BaAg₂ZnGe (#44) by HSEsol -> volume 22.6 Å^3/atom
Pd₂SbO₆ (#136) by r2SCAN -> average net Bader charge per Pd atom 1.50 e, average net Bader charge per Sb atom 2.99 e, average net Bader charge per O atom -1.00 e
Ag2HgSiSe2S2 (P1) by HSE06 -> computed bandgap 1.89 eV
ZrCo₆Ge₆ (#191) by r2SCAN -> Zr 4d projected DOS at the Fermi level (states/eV per Zr atom) 1.13, Co 3d projected DOS at the Fermi level (states/eV per Co atom) 0.67, Ge 4s projected DOS at the Fermi level (states/eV per Ge atom) 0.034, Ge 4p projected DOS at the Fermi level (states/eV per Ge atom) 0.19
InTlF₆ (#148) by PET-MAD-S 1.6 (machine-learned potential) -> bulk elastic modulus 28 GPa
CaZn2O3 (P3m1) by MACE-MPA-0+D3(BJ) (machine-learned potential) -> formation energy from the elements -1.97 eV atom⁻¹
Zn₉In₃Ga₂ (#71) by r2SCAN -> R at λ = 450 nm 88 %, R at λ = 550 nm 86 %, R at λ = 633 nm 88 %, R at λ = 650 nm 89 %
Ni₄ZnGa (#12) by r2SCAN -> bulk resistivity times mean free path along the axis where the product is largest 9.54 ×10⁻¹⁶ Ω m²
BaAlSi₄O₃N₅ (#36) by r2SCAN -> frequency of the strongest IR mode 875 cm⁻¹, intensity of the strongest IR band 2059 km/mol, ΣI_IR 13964 km/mol, maximum polar LO phonon wavenumber 1193 cm⁻¹
Ca₃Si₄ (#176) by r2SCAN -> electron DOS effective mass 5.0 mₑ, N_c at room temperature 2.8e+20 per cm³, CB1–CB2 separation 0.00 eV, hole effective mass 1.1 mₑ, valence band DOS mass 2.8 mₑ, N_V (300 K) 1.2e+20 per cm³
Fe₂Ni (#164) by r2SCAN -> nearest-neighbour Fe–Fe distance 2.46 Å, nearest-neighbour Ni–Ni distance 2.46 Å
bridgmanite (magnesium metasilicate), nitrogen replacing oxygen, site 8d at 0.2 0.55 0.7 by HSE06 -> (1+/0) level relative to the valence band maximum 1.59 eV, (1+/0) level's depth below the conduction band minimum 6.35 eV, (0/1-) level relative to the valence band maximum 2.67 eV, (0/1-) level's depth below the conduction band minimum 5.27 eV
MgVGe (#129), at 6 GPa by vdW-DF3-opt1 -> density of states within about 0.2 eV of the Fermi energy 0.494 states/eV per atom
BaSrCa₂O₄ (#65) by TPSS -> hole effective mass m_h* harmonically averaged over directions 1.088 mₑ
SiPO₃N (#1) by r2SCAN -> shear modulus G 43 GPa, Young's modulus of elasticity 94 GPa
InAsS₃ (#36) by r2SCAN + SOC (remark: The undoped crystal's own electrons and holes change the coefficient by 10 μV/K or more up to 10¹⁸ per cm³ at 900 K, and the second set's often at heavier doping and lower temperature too. Those values hang on the gap, and on giving electrons and holes the same relaxation time. r2SCAN usually makes a gap too narrow. HSE06 gives these bands a gap of 1.48 eV) -> n_i at 600 K 1.9e+15 per cm³, n_i at 900 K 1.4e+17 per cm³